Computed values

monoclinic Li3InCo2O6 (C2/m, no. 12) by PBEsol -> CBM effective mass 1.75 mₑ
zinc-blende GaP (F-43m) by LDA -> CBM effective mass 0.31 mₑ [measured: electron mass 0.25 m_e (n-type, cyclotron mass, B along [100], pulsed-field cyclotron resonance)]